Computed values

When cubic TaIr₃ (110) grown on cubic KMgH₃ (110) is calculated with r²SCAN+rVV10, the minimum interfacial distance is 1.79 Å and the interface dipole is 0.23 eV. We ran r²SCAN shifted to the HSE06 gap on PaNS in P4/nmm and found that its long-wavelength refractive index is 3.52, its electronic dielectric constant is 12.4, its refractive index n (λ = 589 nm) is 4.11, its birefringence in the long-wavelength limit is 0.216, its birefringence (λ = 589 nm) is 0.145 and its direct absorption edge (α = 1 μm⁻¹) is 1.32 eV. When CuNi₄Y₂Ge₃ in P4̄m2 is calculated with r²SCAN, the interband ε_2 at 0.5 eV is 82, the interband ε_2 at 0.75 eV is 38, the interband ε_2 at 1 eV is 27, the interband ε_2 at 1.25 eV is 21, the interband ε_2 at 1.5 eV is 19 and the interband ε_2 at 2 eV is 16. We ran r²SCAN with HSE06 band edges on the Mo_Sb defect in BaSb₂O₆ in P3̄1m (at the chemical potential limit most favorable to the defect) and found that its energy of defect formation with the Fermi level at the gap centre is 0.49 eV. When Si₄C₃Ge in Pm is calculated with GGA-PBEsol, the volume is 12 Å^3/atom. We ran HSE06 with spin-orbit coupling on InNaO₂ in R3̄m (r2SCAN-optimized structure) and found that its calculated band-gap energy is 3.6 eV. As measured, it has a band gap of 3.9 eV (powder). We ran r²SCAN on NiCaAs₂ in I4̄m2 and found that its electric field gradient (EFG) V_zz at calcium nuclei is 0.03 ×10²¹ V/m², its electric field gradient (EFG) V_zz at nickel nuclei is 0.68 ×10²¹ V/m², its Ni quadrupolar asymmetry parameter η_Q is 0.00, its Ni NQCC (absolute value) is 2.66 MHz, its Ni NQR frequency ν_NQR (highest line) is 1.33 MHz and its electric field gradient (EFG) V_zz at arsenic nuclei is 15.7 ×10²¹ V/m². When Cu₂Sr₃O₅ in Immm is calculated with HSE06, the near-Fermi-level density of states (DOS, window half-width ≈ 0.4 eV) is 0.151 states/eV per atom. When CrLi₄O₅ in C2/c is calculated with r²SCAN, the formation energy relative to the convex hull is 22 meV atom⁻¹, the cohesion energy is 4.47 eV atom⁻¹ and the density is 2.82 g/cm³. We ran HSE06 on ordered In₀.₂Al₀.₄Ga₀.₄P₀.₆As₀.₄ in Cm and found that its calculated lowest direct band-gap energy E_dir is 2.268 eV. When AuFrSe in Cmcm is calculated with r²SCAN, the softest optical mode frequency at q = 0 (negative if unstable) is 18.99 cm⁻¹, the ε_∞ (isotropic average) is 4.380 and the zero-frequency electronic refractive index (directional average) is 2.093. We ran r²SCAN on ordered Hf₀.₅Zr₀.₅GeO₄ in Cm and found that its softest optical mode frequency at q = 0 (negative if unstable) is 91.64 cm⁻¹.